{"compound": "WTa2S5Te", "space_group": "P3m1, no. 156", "method": "rVV10", "unit-cell volume (Z = 1) [Å³]": 184.8, "volume per atom [Å³]": 20.53}